First-principles data

r²SCAN predicts that cubic K2GdIrO6 in Fm-3m, No. 225 has a K 3p orbital occupancy per atom of 6.0, a K 3p-band center vs. E_F (occupied states) of -12.19 eV, a Gd 5d orbital occupancy per atom of 1.3, a Gd 5d-band center vs. E_F (occupied states) of -3.07 eV, a Gd 4f orbital occupancy per atom of 7.1 and a Gd 4f-band center vs. E_F (occupied states) of -2.77 eV.

r²SCAN+rVV10 predicts that Y2Se5 in Cmcm has an Y 4d orbital occupancy per atom of 1.9, a Se 4p orbital occupancy per atom of 4.4 and a Se 4p-band center vs. E_F (occupied states) of -3.19 eV.

r²SCAN gives Hf4AuGaN2 in P-6m2 a Hf 5d orbital occupancy per atom of 2.7, a Hf 5d-band center vs. E_F (occupied states) of -3.10 eV, an Au 5d orbital occupancy per atom of 9.5, an Au 5d-band center vs. E_F (occupied states) of -4.90 eV, a Ga 4s orbital occupancy per atom of 1.1 and a Ga 4s-band center vs. E_F (occupied states) of -6.37 eV.

r²SCAN gives hexagonal Pr3NbO4Cl6 in P63/m, No. 176 a Cl 3p orbital occupancy per atom of 5.4 and a barycentre of the filled part of the Cl 3p band referenced to the valence band edge E_v of -1.44 eV.

r²SCAN gives Y3Ga4 in Cmcm an Y 4d orbital occupancy per atom of 2.0, an Y 4d-band center vs. E_F (occupied states) of -1.74 eV, a Ga 4s orbital occupancy per atom of 1.0, a Ga 4s-band center vs. E_F (occupied states) of -6.49 eV, a Ga 4p orbital occupancy per atom of 2.3 and a Ga 4p-band center vs. E_F (occupied states) of -2.45 eV.

r²SCAN predicts that cubic SrPt6P2 in Pa-3, No. 205 has a Pt 5d orbital occupancy per atom of 9.0, a Pt 5d-band center vs. E_F (occupied states) of -3.43 eV, a P 3p orbital occupancy per atom of 3.5 and a P 3p-band center vs. E_F (occupied states) of -5.72 eV.

r²SCAN+rVV10 predicts that NaTlRuCl6 in C2 has a Tl 6s orbital occupancy per atom of 1.9, a barycentre of the filled part of the Tl 6s band referenced to the valence band edge E_v of -3.50 eV, a Tl 6p orbital occupancy per atom of 0.8, a Ru 4d orbital occupancy per atom of 6.3, a barycentre of the filled part of the Ru 4d band referenced to the valence band edge E_v of -3.37 eV and a Cl 3p orbital occupancy per atom of 5.4.

r²SCAN gives tetragonal MnPd9Te2 in P4/mmm, No. 123 a Te 5p orbital occupancy per atom of 3.8 and a Te 5p-band center vs. E_F (occupied states) of -5.43 eV.

r²SCAN predicts that tetragonal LaRhCuGa2 in P4/nmm, No. 129 has a La 5d orbital occupancy per atom of 2.1, a La 5d-band center vs. E_F (occupied states) of -2.59 eV, a La 4f orbital occupancy per atom of 0.2, a La 4f-band center vs. E_F (occupied states) of -1.76 eV, a Rh 4d orbital occupancy per atom of 8.3 and a Rh 4d-band center vs. E_F (occupied states) of -2.55 eV.

r²SCAN gives orthorhombic MgCu2Zn10 in Fmmm, No. 69 a Cu 3d orbital occupancy per atom of 9.8, a Cu 3d-band center vs. E_F (occupied states) of -3.70 eV, a Zn 3d orbital occupancy per atom of 10 and a Zn 3d-band center vs. E_F (occupied states) of -7.97 eV.

r²SCAN gives MoNiPd4 in P2/m a Mo 4d orbital occupancy per atom of 5.1, a Mo 4d-band center vs. E_F (occupied states) of -3.03 eV, a Ni 3d orbital occupancy per atom of 8.8, a Ni 3d-band center vs. E_F (occupied states) of -1.60 eV, a Pd 4d orbital occupancy per atom of 9.2 and a Pd 4d-band center vs. E_F (occupied states) of -3.13 eV.

r²SCAN+U predicts that BaCrP2O7 in P-1 has a Ba 5p orbital occupancy per atom of 6.0, a barycentre of the filled part of the Ba 5p band referenced to the valence band edge E_v of -12.32 eV, a Cr 3d orbital occupancy per atom of 4.4, a barycentre of the filled part of the Cr 3d band referenced to the valence band edge E_v of -1.27 eV, a P 3p orbital occupancy per atom of 1.1 and a barycentre of the filled part of the P 3p band referenced to the valence band edge E_v of -7.25 eV.

r²SCAN+rVV10 gives orthorhombic C5H8Cu2N4 in Pna21, No. 33 a Cu 3d orbital occupancy per atom of 9.6, a barycentre of the filled part of the Cu 3d band referenced to the valence band edge E_v of -1.63 eV, a C 2p orbital occupancy per atom of 2.8, a barycentre of the filled part of the C 2p band referenced to the valence band edge E_v of -5.36 eV, a N 2p orbital occupancy per atom of 3.6 and a barycentre of the filled part of the N 2p band referenced to the valence band edge E_v of -5.51 eV.

r²SCAN predicts that Sc2RhPt in P4/mmm has a Sc 3d orbital occupancy per atom of 1.8, a Sc 3d-band center vs. E_F (occupied states) of -2.96 eV, a Rh 4d orbital occupancy per atom of 8.5, a Rh 4d-band center vs. E_F (occupied states) of -2.97 eV, a Pt 5d orbital occupancy per atom of 9.0 and a Pt 5d-band center vs. E_F (occupied states) of -3.92 eV.

r²SCAN+U gives CsPu3F9 in P-6m2 a F 2p orbital occupancy per atom of 5.5 and a barycentre of the filled part of the F 2p band referenced to the valence band edge E_v of -6.35 eV.

r²SCAN gives AuCu3-type ThSn3 in Pm-3m, No. 221 a Th 6d orbital occupancy per atom of 2.8, a Th 6d-band center vs. E_F (occupied states) of -3.25 eV, a Th 5f orbital occupancy per atom of 0.7, a Th 5f-band center vs. E_F (occupied states) of -1.11 eV, a Sn 5s orbital occupancy per atom of 1.5 and a Sn 5s-band center vs. E_F (occupied states) of -7.18 eV.

r²SCAN+U gives Be2CoF6 in C2/c a Co 3d orbital occupancy per atom of 7.1, a barycentre of the filled part of the Co 3d band referenced to the valence band edge E_v of -2.03 eV, a F 2p orbital occupancy per atom of 5.6 and a barycentre of the filled part of the F 2p band referenced to the valence band edge E_v of -4.02 eV.

r²SCAN+rVV10 predicts that triclinic C10H12N2NiO6S2 in P-1, No. 2 has a C 2p orbital occupancy per atom of 2.7, a barycentre of the filled part of the C 2p band referenced to the valence band edge E_v of -5.55 eV, an O 2p orbital occupancy per atom of 4.9, a barycentre of the filled part of the O 2p band referenced to the valence band edge E_v of -4.19 eV, a S 3p orbital occupancy per atom of 2.3 and a barycentre of the filled part of the S 3p band referenced to the valence band edge E_v of -5.35 eV.

r²SCAN gives Ba2Y2Zn8O13 in Cm an O 2p orbital occupancy per atom of 5.3 and a barycentre of the filled part of the O 2p band referenced to the valence band edge E_v of -2.39 eV.

r²SCAN+rVV10 predicts that orthorhombic FrLa2CuS4 in Cmcm, No. 63 has a La 5d orbital occupancy per atom of 1.8, a La 4f orbital occupancy per atom of 0.2, a barycentre of the filled part of the La 4f band referenced to the valence band edge E_v of -1.77 eV, a Cu 3d orbital occupancy per atom of 9.7, a barycentre of the filled part of the Cu 3d band referenced to the valence band edge E_v of -1.58 eV and a S 3p orbital occupancy per atom of 4.9.

r²SCAN predicts that cubic YScRhIr in F-43m, No. 216 has an Ir 5d orbital occupancy per atom of 8.1 and an Ir 5d-band center vs. E_F (occupied states) of -2.79 eV.

r²SCAN predicts that La3MgPt8 in R3m has a La 5d orbital occupancy per atom of 2.3, a La 5d-band center vs. E_F (occupied states) of -3.33 eV, a La 4f orbital occupancy per atom of 0.2, a La 4f-band center vs. E_F (occupied states) of -2.51 eV, a Pt 5d orbital occupancy per atom of 8.9 and a Pt 5d-band center vs. E_F (occupied states) of -3.46 eV.

r²SCAN predicts that monoclinic NiPt in Cm, No. 8 has a Ni 3d orbital occupancy per atom of 8.7, a Ni 3d-band center vs. E_F (occupied states) of -2.22 eV, a Pt 5d orbital occupancy per atom of 9.0 and a Pt 5d-band center vs. E_F (occupied states) of -3.67 eV.

r²SCAN predicts that rhombohedral ThCdAsN in R-3m, No. 166 has an As 4s orbital occupancy per atom of 1.7, a barycentre of the filled part of the As 4s band referenced to the valence band edge E_v of -10.77 eV, an As 4p orbital occupancy per atom of 4.4, a barycentre of the filled part of the As 4p band referenced to the valence band edge E_v of -2.46 eV, a N 2p orbital occupancy per atom of 3.9 and a barycentre of the filled part of the N 2p band referenced to the valence band edge E_v of -2.51 eV.